First-principles data

According to DFT-r2SCAN, Ti5TaSn2 (P-4m2) has a reflectivity at 450 nm of 50 %, a reflectivity at 550 nm of 53 %, a reflectivity at 633 nm of 56 % and a reflectivity at 650 nm of 56 %. According to r²SCAN+U, NiFeIrO6 (P-31c) has a DOS at the Fermi level (SOC included) of 0.41 per eV per atom.